Calculated properties

At the DFT-r2SCAN level, Sr₂PdTeO₆ [C2/m, No. 12] (remark: without LO-TO splitting) shows a top optical phonon of 725 cm-1.